Simulation summary

At the r²SCAN level, Sr2Rh2Zn3 in C2/m shows an elastic tensor component C44 of 42.3 GPa, an elastic tensor component C55 of 19.6 GPa, an elastic tensor component C66 of 24.2 GPa, an elastic tensor component C15 of -6.6 GPa, an elastic tensor component C25 of 7.1 GPa and an elastic tensor component C35 of 15.7 GPa.

At the r²SCAN level, Fe3NiB2 in #42 shows an elastic tensor component C44 of 135 GPa, an elastic tensor component C55 of 156 GPa and an elastic tensor component C66 of 139 GPa.

According to r²SCAN, La3Pd7Au2 in #166 has an elastic tensor component C11 of 181 GPa, an elastic tensor component C12 of 107 GPa, an elastic tensor component C13 of 83.7 GPa, an elastic tensor component C33 of 193 GPa, an elastic tensor component C44 of 25.3 GPa and an elastic tensor component C14 of 10.1 GPa.

At the r²SCAN level, Sr2YPdO6 in P21/c shows an elastic tensor component C11 of 211 GPa, an elastic tensor component C12 of 123 GPa, an elastic tensor component C13 of 100 GPa, an elastic tensor component C22 of 210 GPa, an elastic tensor component C23 of 84.9 GPa and an elastic tensor component C33 of 250 GPa.

According to r²SCAN, rhombohedral PrZnPO has an elastic tensor component C11 of 190 GPa, an elastic tensor component C12 of 73.8 GPa, an elastic tensor component C13 of 55.0 GPa, an elastic tensor component C33 of 178 GPa, an elastic tensor component C44 of 48.4 GPa and an elastic tensor component C14 of -0.1 GPa.

At the r²SCAN+rVV10 level, ordered ReSe0.5S1.5 in #2 shows an elastic tensor component C24 of -0.6 GPa, an elastic tensor component C25 of 0.0 GPa, an elastic tensor component C26 of 3.6 GPa, an elastic tensor component C34 of 0.5 GPa, an elastic tensor component C35 of -0.2 GPa and an elastic tensor component C36 of -0.1 GPa.

According to r²SCAN, TaW8 in #139 has an elastic tensor component C11 of 527 GPa, an elastic tensor component C12 of 195 GPa, an elastic tensor component C13 of 196 GPa, an elastic tensor component C33 of 526 GPa, an elastic tensor component C44 of 139 GPa and an elastic tensor component C66 of 138 GPa.

At the r²SCAN level, LaNiCuGa5 in #44 shows an elastic tensor component C44 of 34.3 GPa, an elastic tensor component C55 of 38.9 GPa and an elastic tensor component C66 of 66.0 GPa.

At the r²SCAN level, CuScTeO6 in #102 shows an elastic tensor component C11 of 236 GPa, an elastic tensor component C12 of 156 GPa, an elastic tensor component C13 of 124 GPa, an elastic tensor component C33 of 371 GPa, an elastic tensor component C44 of 91.1 GPa and an elastic tensor component C66 of 167 GPa.

At the r²SCAN+U level, MgMn2V2O8 in Amm2 shows an elastic tensor component C11 of 166 GPa, an elastic tensor component C12 of 58.2 GPa, an elastic tensor component C13 of 81.2 GPa, an elastic tensor component C22 of 184 GPa, an elastic tensor component C23 of 61.1 GPa and an elastic tensor component C33 of 167 GPa.

According to r²SCAN, Ba2AgBiO6 in #12 has an elastic tensor component C44 of 35.7 GPa, an elastic tensor component C55 of 18.1 GPa, an elastic tensor component C66 of 20.2 GPa, an elastic tensor component C15 of -21.4 GPa, an elastic tensor component C25 of -12.0 GPa and an elastic tensor component C35 of -31.7 GPa.

According to r²SCAN, Sc2NbB6 in P6/mmm has an elastic tensor component C11 of 586 GPa, an elastic tensor component C12 of 48.0 GPa, an elastic tensor component C13 of 96.2 GPa, an elastic tensor component C33 of 431 GPa and an elastic tensor component C44 of 242 GPa.

According to r²SCAN+U, NbV2O7 in #205 has an elastic tensor component C11 of 148 GPa, an elastic tensor component C12 of 54.5 GPa and an elastic tensor component C44 of 27.0 GPa.

According to r²SCAN, Ca2ScTaO6 in #14 has an elastic tensor component C11 of 281 GPa, an elastic tensor component C12 of 122 GPa, an elastic tensor component C13 of 94.7 GPa, an elastic tensor component C22 of 309 GPa, an elastic tensor component C23 of 95.9 GPa and an elastic tensor component C33 of 306 GPa.

At the r²SCAN level, In5Ga7 in #1 shows an elastic tensor component C44 of 14.3 GPa, an elastic tensor component C55 of 17.4 GPa, an elastic tensor component C66 of 15.6 GPa, an elastic tensor component C14 of 1.9 GPa, an elastic tensor component C15 of -1.8 GPa and an elastic tensor component C16 of -1.6 GPa.

According to r²SCAN, HfZr2Se4 in #12 has an elastic tensor component C46 of 15.5 GPa.